Ca₂ZnH₆ in P4₂/mnm by HSEsol → magnetic moment 0.00 μB per formula unit
Hg₅Cd₅Te₂S₈ in P4̄ by r2SCAN+rVV10 → magnetic moment 0.00 μB per formula unit
Na₃Bi₂UTe₆ in C2/m by r2SCAN+rVV10 → magnetic moment 0.00 μB per formula unit
NaBaInTeO₆ in P6̄c2 by r2SCAN → magnetic moment 0.00 μB per formula unit
HfNi5 in F-43m by LDA → magnetic moment 0.00 μB per formula unit
Y₂BiFeO₇ in Imma by r2SCAN+U → magnetic moment 0.00 μB per formula unit
pseudobrookite-type Sc₂TiO₅ by r2SCAN+U → magnetic moment 0.00 μB per formula unit
TiV₂NbO₈ in C2/m by SCAN (remark: another spin order may be lower) → magnetic moment 3.0 μB per formula unit
PtSc₂TcO₆ in Cmmm by r2SCAN → magnetic moment 0.00 μB per formula unit
Ti₃Au₄Al in I4/mmm by PBEsol+SOC → magnetic moment 1.83 μB per formula unit
triclinic WO₃ by r2SCAN → magnetic moment 0.00 μB per formula unit
K₃AgPu₂S₆ in C2/m by r2SCAN+rVV10 → magnetic moment 8.00 μB per formula unit
Mg2Co3O8 in C2/m by HSE06 → magnetic moment 3.00 μB per formula unit
Na₂Se₂O₇ in P1̄ by HSE06 → magnetic moment 0.00 μB per formula unit
Li2ThO3 in Cmmm by r2SCAN → magnetic moment 0.00 μB per formula unit
RuCoAl in Cmcm by PBEsol (remark: another spin order may be lower) → magnetic moment 1.88 μB per formula unit